DFT results

crystal	method	density of states within about 0.4 eV of the Fermi energy [states/eV per atom]
B2 CoAl	HSE	0.233